Calculated properties

Formula	Space group	Case	Method	Remark	Result
tetragonal BiCoO3	P4mm, No. 99	-	r²SCAN+U and HSE06	-	strongest infrared line 405 cm-1; strongest infrared line's intensity 1705 km/mol; total infrared intensity 4142 km/mol; highest polar longitudinal frequency 772 cm-1
Cu6CoGeS8	F-43m	-	r²SCAN	-	bulk modulus 86 GPa
brownmillerite-type Ca2MnFeO5	-	-	r²SCAN+U	-	magnetic moment 0.0 μB per atom
monoclinic LiPr2OsO6	P21/c, No. 14	-	r²SCAN	-	electron density of states mass 3.4 m_e; effective density of conduction states at 300 K 1.6e+20 per cm³; distance to the next conduction band of its spin 0.11 eV; hole mass 2.9 m_e; hole density of states mass 3.4 m_e; effective density of valence states at 300 K 1.6e+20 per cm³
orthorhombic In2Al2NSb3	Pmm2, No. 25	-	r²SCAN+SOC	-	density of states within about 0.2 eV of the Fermi level 0.126 states/eV per atom
triclinic C5H5BF3NO	P-1, No. 2	-	r²SCAN+rVV10	-	gap slope with pressure -123 meV/GPa; calculated gap slope with log volume 1.70 eV; calculated least direct gap slope with log volume 1.39 eV; hydrostatic bulk modulus 13.8 GPa
tetragonal InGa2As3	I-4m2, No. 119	-	HISS	-	calculated band gap 1.2 eV
cubic BaSnO3	-	Gd-for-Ba substitution, Gd doping level: 25%	GGA-PBEsol	doubtful	net spin moment of the cell 6.844 μB; largest spin moment on one atom 6.860 μB
RbPbTlBr6	P312	+1.5% biaxial strain in the (11-20) plane	r²SCAN	-	mean electronic relative permittivity 3.383; long-wavelength refractive index (mean over directions) 1.839
orthorhombic Rh3Si	Pmma, No. 51	-	r²SCAN	-	formation energy -0.3 eV per atom
orthorhombic Fe6Ni5Pd	Cmmm, No. 65	-	r²SCAN	metallic, and in good metals electrons carry most of the heat	bulk over shear modulus 2.46; longitudinal sound speed 5.81 km/s; transverse sound speed 2.98 km/s; mean sound speed 3.34 km/s; Debye temperature 439 K; minimum lattice thermal conductivity 1.3 W/(m K)
Ag2ZnGeS4	I-42m	-	r²SCAN	-	volume 21 Å³ per atom
triclinic BaAl2GeS6	P1, No. 1	holes	r²SCAN + SOC	-	Seebeck coefficient at 600 K (doping 1e+18 per cm³) 750 μV/K; Seebeck coefficient at 600 K (doping 1e+19 per cm³) 552 μV/K; Seebeck coefficient at 600 K (doping 1e+20 per cm³) 355 μV/K; Seebeck coefficient at 600 K (doping 1e+21 per cm³) 164 μV/K
ScMgCo4B4	P4/mmm	-	r²SCAN	-	shear modulus 120 GPa; Young's modulus 297 GPa
orthorhombic Ag2PSe4	Cmcm, No. 63	-	r²SCAN	-	mean Bader basin volume (Ag) 20.1 Å³; mean Bader basin volume (P) 15.2 Å³; mean Bader basin volume (Se) 28.5 Å³
cubic ScMgAgIn	F-43m, No. 216	-	r²SCAN	-	absorption of a small sphere in water (400 to 700 nm) 16 μm²/μm³; absorption of a small sphere in water (700 to 1350 nm) 6.2 μm²/μm³